DFT results

AgCu2Ir in #99 by DFT-r2SCAN → unit cell volume 1084 Å³, number of atoms in the cell 80
Mo9Ta2 in #12 by DFT-r2SCAN → conventional cell volume (22 atoms) 352.0 Å³